DFT results

PBEsol gives Sb2Ga2PAs3 in R3m a unit cell volume (hexagonal axes, 24 atoms) of 630.8 Å³.

r2SCAN gives SrInSnH in P3m1 a volume of the unit cell of 99.28 Å³ and a number of atoms in the cell of 4.